Computed values

Hg2GeSiAs4 (I-4) (+2% uniaxial strain along [001], other dimensions held) was studied in SOGGA, where its lowest zone-centre optic mode frequency (negative when imaginary) equals 25.53 cm^-1.
tetragonal BaNd2MnS5 (I4/mcm) was studied in r²SCAN, where its second-order elastic constant C11 equals 104 GPa, its second-order elastic constant C12 equals 47.7 GPa, its second-order elastic constant C13 equals 38.5 GPa, its second-order elastic constant C33 equals 111 GPa, its second-order elastic constant C44 equals 30.9 GPa and its second-order elastic constant C66 equals 40.0 GPa.
Within r²SCAN, orthorhombic ZrNbSi (Pnma) is found to have an average vacancy-set energy of 3.31 eV.
Within r²SCAN+rVV10, rhombohedral Rb4LiPa3Te8 (R-3m) is found to have a Pa 6d PDOS at EF (states/eV/Pa atom) of 0.48, a Pa 5f PDOS at EF (states/eV/Pa atom) of 1.74, a Te 5s PDOS at EF (states/eV/Te atom) of 0.005 and a Te 5p PDOS at EF (states/eV/Te atom) of 0.040.
V2IrPd (P4/mmm) was studied in r²SCAN, where its imaginary part of the interband dielectric function at 0.5 eV equals 54, its imaginary part of the interband dielectric function at 0.75 eV equals 58, its imaginary part of the interband dielectric function at 1 eV equals 48, its imaginary part of the interband dielectric function at 1.25 eV equals 40, its imaginary part of the interband dielectric function at 1.5 eV equals 43 and its imaginary part of the interband dielectric function at 2 eV equals 35.
Within r²SCAN, the 119Sn Mössbauer spectrum of tetragonal SnGeVO6 (P4_2nm) is found to have a Sn isomer shift relative to CaSnO3 or SnO2 of 0.12 mm/s, a quadrupolar splitting for Sn of -0.49 mm/s, a Vzz at the Sn nucleus of 5.88 ×10²¹ V/m² and an electric field gradient asymmetry η at the tin nucleus of 0.04.
Within HISS, rhombohedral KSmSe2 (R-3m) is found to have a calculated band gap of 0.0 eV.
Within HSE06, a lithium-for-copper substitution in monoclinic Ni2CuBi4 (P2_1/m) (1 in 4) is found to have an electronic DOS in a window of about ±0.4 eV centered on the Fermi energy of 0.297 states/eV per atom.
trigonal CsRbAu2Hg2 (P-3m1) was studied in r²SCAN, where its imaginary part of the interband dielectric function at 3 eV equals 7.7 and its imaginary part of the interband dielectric function at 5 eV equals 3.0.
Within r²SCAN, rhombohedral Na4ScPu3S8 (R-3m) is found to have a Sc 3d orbital occupancy per atom of 1.5, a Pu 6d orbital occupancy per atom of 2.0, a Pu 5f orbital occupancy per atom of 5.3, an occupied Pu 5f band center relative to the valence band maximum of -0.77 eV, a S 3p orbital occupancy per atom of 4.8 and an occupied S 3p band center relative to the valence band maximum of -3.08 eV.
tetragonal Ba2Ag2TeSF2 (P4mm) was studied in r²SCAN with spin–orbit coupling, where its intrinsic carrier density at 900 K equals 2.2e+15 cm⁻³.
Within r²SCAN, orthorhombic Sr2ScGaS5 (Cmc2_1) is found to have a longitudinal piezoelectric e constant maximised over direction of 0.17 C/m², a maximum longitudinal piezoelectric strain coefficient of 2.0 pC/N, a maximum shear piezoelectric coefficient d of 5.0 pC/N, an absolute value of the hydrostatic piezoelectric modulus dh of 2.7 pC/N, a piezoelectric voltage constant g33 maximized over crystal orientation of 17.5 mV m/N and a maximum thickness-mode electromechanical coupling coefficient k_t² of 0.2 %.
Within r²SCAN, monoclinic Fe3Ni6Rh (P2_1/m) is found to have a net magnetization of 1.47 T and a degree of spin polarisation at the Fermi energy of -56 %.
Within r²SCAN, rhombohedral CaMg2NpO6 (R3) is found to have a net magnetic moment μ of 0.1 μB/atom.
tetragonal SrMnIrP2 (I-4m2) was studied in r²SCAN, where its unscreened plasma frequency equals 1.82 eV, its root mean square (RMS) electron velocity on the Fermi surface equals 3.03 ×10⁵ m/s, its ρ0λ product equals 48.9 ×10⁻¹⁶ Ω m², its minimum unscreened plasma frequency equals 1.77 eV, its ωp,max equals 1.84 eV and its ρ0λ along the best axis equals 43.9 ×10⁻¹⁶ Ω m².
Within r²SCAN with spin–orbit coupling, orthorhombic FeNiPt2 (Pmmm) is found to have a magnetic anisotropy constant K of 6.63 MJ/m³, a magnetocrystalline anisotropy (MCA) of 1.1 meV per magnetic atom, a magnetic anisotropy field HK of 16 T, a magnetic hardness parameter of 2.72, a theoretical maximum energy product of 225 kJ/m³ and a spin-only saturation magnetization μ₀M_s of 1.06 T.
monoclinic C4H14Cl2NO8Sm (P2_1) was studied in r²SCAN+rVV10, where its H–O nearest-neighbor distance equals 0.97 Å, its N–H nearest-neighbor distance equals 1.03 Å, its H–C nearest-neighbor distance equals 1.09 Å, its C–O nearest-neighbor distance equals 1.25 Å, its H–Cl nearest-neighbor distance equals 2.02 Å and its Sm–O nearest-neighbor distance equals 2.34 Å.
SmCoGa5 (P4/mmm) was studied in r²SCAN, where its dip position in the reflection spectrum equals 630 nm and its R_min at the reflectivity dip equals 52 %.
Within HSE06, cubic Sr2NiFeO6 (Fm-3m) is found to have a calculated band gap in one spin channel of 2.60 eV.
Interstitial rubidium in rhombohedral RbSmO2 (R-3m) was studied in r²SCAN with HSE06 band edges (remark: further charges may be stable), where its no. of unpaired electrons for defect charge +1 equals 0.00 and its no. of unpaired electrons for defect charge 0 equals 1.
C14H11NO2 (P-1) was studied in r²SCAN+rVV10, where its second-order elastic constant C11 equals 23.0 GPa, its second-order elastic constant C12 equals 8.8 GPa, its second-order elastic constant C13 equals 12.6 GPa, its second-order elastic constant C22 equals 25.9 GPa, its second-order elastic constant C23 equals 13.5 GPa and its second-order elastic constant C33 equals 19.9 GPa.
Within PBEsol, rhombohedral BaCaIrGa (11-20) (R3m) (6.5 Å film) is found to have an electronic DOS in a window of about ±0.2 eV centered on the Fermi energy of 0.773 states/eV per atom.
Holes in orthorhombic Ca2BiO2(AsO4) (Cmc2_1) was studied in HSE06 with spin–orbit coupling (remark: The holes are so heavy that they may hop rather than move in bands, which the calculation assumes), where its thermoelectric power (TEP) at 300 K with doping of 1e+18 per cubic centimetre equals 738 μV/K, its thermoelectric power (TEP) at 300 K with doping of 1e+19 per cubic centimetre equals 540 μV/K, its thermoelectric power (TEP) at 300 K with doping of 1e+20 per cubic centimetre equals 342 μV/K and its thermoelectric power (TEP) at 300 K with doping of 1e+21 per cubic centimetre equals 154 μV/K.
Within LDA, a neutral aluminum-on-copper antisite in trigonal AgCuAl4 (P3m1) (24-atom cell, from the pure elements) (remark: doubtful: it includes the strain energy of another functional's geometry) is found to have a formation energy E_f of -0.4 eV.
rhombohedral GaGeAs (R-3m) (on the lattice of GaGeSb) was studied in MACE-MPA-0 (machine-learned potential), where its lowest zone-centre optic mode frequency (negative when imaginary) equals 48.10 cm^-1.
Within rigid-ion Morse (force field), tetragonal ordered Mg0.5Zn0.5O (P4/nmm) (at 2 GPa) is found to have an atomic volume of 9 Å3/atom.
trigonal MnPdTeO6 (P-31c) was studied in HSE06, where its net magnetic moment μ equals 0.0 μB/atom.
Interstitial lanthanum in cubic La3Cu3Bi4 (I-43d) (in the growth that favours it most) was studied in r²SCAN+rVV10 with HSE06 band edges (remark: further charges may be stable), where its formation energy for EF in the middle of the band gap equals 6.20 eV.
Within r²SCAN, tetragonal RhNi3Cu4 (I4/mmm) (at 20 GPa) is found to have an a-axis length of 3.464 Å, a c lattice constant of 14.01 Å, a density of 10.53 g/cm3, a mean nearest-neighbour (NN) spacing of 2.424 Å, a minimum first-shell coordination distance d_min of Cu of 2.415 Å and a maximum first-shell bond length around copper of 2.510 Å.
Within r²SCAN+rVV10, monoclinic AgAlTeS (Cc) is found to have an atomic volume of 25 Å3/atom.
Within r²SCAN shifted to the HSE06 gap, NaCuP2O7 (Cc) is found to have a calculated absorption edge offset above Eg of 0.09 eV, a threshold energy for direct absorption of 10 per micrometer of 2.47 eV, a direct absorption coefficient at 589 nm of 0.00 per μm and an ideal solar cell efficiency η (thickness L = 0.5 μm, direct absorption) of 15.8 %.
monoclinic Cs2Rb2Cu2PAs (Pm) was studied in PET-OMat-S (machine-learned potential) (remark: without LO-TO splitting), where its highest-frequency Γ mode without LO–TO splitting equals 323 cm^-1.